{"formula": "tetragonal PdNiSi", "sg": "P4/nmm", "xc": "PET-OMat-S (machine-learned potential)", "volume of the unit cell (Z = 2) [Å³]": 77.07}
{"formula": "In3SnBi", "sg": "P21/m", "xc": "r2SCAN meta-GGA", "volume of the unit cell [Å³]": 286.4, "number of formula units Z": 2}
{"formula": "TiMo3Ge8", "sg": "Pm", "xc": "PET-OMAD-S (machine-learned potential)", "volume of the unit cell [Å³]": 187.4, "number of formula units Z": 1}
{"formula": "monoclinic Cu2CdSnSeSTe2", "sg": "Cm", "xc": "PET-MAD-S 1.6 (machine-learned potential)", "volume of the unit cell [Å³]": 422.5, "number of atoms in the cell": 16}
{"formula": "rhombohedral NbS2", "sg": "R-3m", "xc": "r2SCAN+D3(BJ)", "volume of the unit cell (hexagonal axes, Z = 3) [Å³]": 178.3}
{"formula": "hexagonal Mg2Cu3Si", "sg": "P63/mmc", "xc": "DFT (PBE)", "volume of the unit cell (12 atoms) [Å³]": 172.8}
{"formula": "α-cristobalite SiO2", "sg": "P43212", "xc": "DFT (PBEsol)", "volume of the unit cell [Å³]": 175.4, "number of atoms in the cell": 12}
{"formula": "Cd2SnGeN4", "sg": "I-4", "xc": "r2SCAN meta-GGA", "volume of the unit cell (16 atoms) [Å³]": 228.7}
{"formula": "cubic LiScRhPt", "sg": "F-43m", "xc": "vdW-DF-C09", "volume of the unit cell (16 atoms) [Å³]": 235.6}
{"formula": "MnFePt2Ni4", "sg": "C222", "xc": "DFT (PBEsol)", "volume of the unit cell [Å³]": 191.9, "number of formula units Z": 2, "volume per atom [Å³]": 11.99}
{"formula": "tsumoite (BiTe)", "xc": "DFT-LDA", "volume of the unit cell (12 atoms) [Å³]": 393.2}
{"formula": "Cr2OSI2", "sg": "Pmm2", "xc": "rev-vdW-DF2", "volume of the unit cell (6 atoms) [Å³]": 137.7, "volume per atom [Å³]": 22.95}